{"formula": "As2Ca3MgN6", "sg": "P1", "xc": "DFT-PBEsol", "unit cell volume [Å³]": 169.9, "number of formula units Z": 1}